Calculated properties

Q: What does r²SCAN with HSE06 band edges give for zirconium at the samarium position in double perovskite SmSr₂SbO₆?
A: The unpaired electrons outside 4f shells (charge +1) is 0.00, the unpaired electrons outside 4f shells (charge 0) is 1 and the unpaired electrons outside 4f shells (charge -1) is 0.00.

Task: estimate the r²SCAN result for PdMg₂O₄ in Imma.
Answer: mean phonon frequency (Mg) 345 cm-1, mean phonon frequency (Pd) 269 cm-1 and mean phonon frequency (O) 475 cm-1